DFT results

DFT-r2SCAN gives Mn2ZnB2 (space group Cmmm) a cell volume V of 99.20 Å³ and a number of atoms in the cell of 10. SevenNet-l3i5 (machine-learned potential) gives Ba2AgLiTe2F2 (space group P-4m2) a unit cell volume (Z = 1) of 204.9 Å³ and a volume per atom of 25.62 Å³. r2SCAN+rVV10 gives Er2Ho3Se6 (space group C2/m, monoclinic) a conventional cell volume (Z = 2) of 537.9 Å³. optB88-vdW gives NaPd2 (space group Fd-3m, cubic) a cell volume V of 440.1 Å³, a number of formula units Z of 8 and a volume per atom of 18.34 Å³.